DFT results

Sr4Rh3Zn (Pmm2) by r²SCAN => elastic constant (C11) 93.0 GPa, elastic constant (C12) 17.5 GPa, elastic constant (C13) 34.0 GPa, elastic constant (C22) 67.6 GPa, elastic constant (C23) 30.7 GPa, elastic constant (C33) 49.4 GPa
Cs4TlBi3 (Pmm2) by HSE06 => calculated band gap 0.00 eV
TiFe2Ir (F-43m) by r²SCAN => wavelength (dip in reflectance) 470 nm, reflectance (dip in reflectance) 50 %
SrAlTcO5 (C2/c) by r²SCAN => energy above hull 60 meV/atom, cohesive energy 5.81 eV/atom, density 4.74 g/cm³